C30H18F4 [P-1] by r2SCAN+rVV10 => E_form -0.12 eV per atom
CuNb2 [I4/mcm] by SevenNet-l3i5 (machine-learned potential) => E_form 0.07 eV per atom
C2HfNb [P-6m2] by rMS-RPBEl => E_form -0.58 eV per atom
AuBiCaSr [F-43m] by rSCAN => E_form -0.93 eV per atom
MgPtRhSc [F-43m] by LDA => E_form -0.96 eV per atom
H6O16S4Zn [P2_1/c] by r2SCAN+rVV10 => E_form -1.32 eV per atom
Pd2S2Y7 [Imm2] by r²SCAN => E_form -1.10 eV per atom
I4RbTlZn [P2_1/m] by r2SCAN+rVV10 => E_form -1.00 eV per atom
Br2Ca3N2Sr [Pm] by r²SCAN => E_form -1.60 eV per atom
Au2Hf3PtZn3 [P-62m] by r²SCAN => E_form -0.58 eV per atom
LiSTeY [R-3m] by LDA => E_form -1.64 eV per atom
Hf2Ti2Cu3 [P3m1] by r²SCAN => E_form -0.05 eV per atom
Ir2Pt [P-3m1] by r²SCAN => E_form 0.02 eV per atom
CdSe4SnTl2 [I-42m] by GGA-PBEsol => E_form -0.42 eV per atom
AlOs3Sc2 [P6_3/mmc] by LDA => E_form -0.44 eV per atom
Ba2In4IrRu [Amm2] by N12 (remark: doubtful: it includes the strain energy of another functional's geometry) => E_form -0.21 eV per atom
NbSe2Te2Zr [P2/m] by HSE06+D3(BJ) => E_form -0.98 eV per atom
MnPRh [Pnma] by PET-OMat-S (machine-learned potential) => E_form -0.61 eV per atom
CMoNNb [R3m] by PET-OMat-S (machine-learned potential) => E_form -0.44 eV per atom
MoPtSi [Cmmm] by GGA-PBEsol => E_form -0.28 eV per atom
NbNi12Sb3 [P4/mmm] by r²SCAN => E_form -0.13 eV per atom
BiCu6Mg4O12Sb [P-31m] by r2SCAN+rVV10 => E_form -1.62 eV per atom
CaSe8Sr3 [P2] by AM05 => E_form -1.39 eV per atom
GeLi8 [I4/mmm] by vdW-DF-C09 => E_form -0.14 eV per atom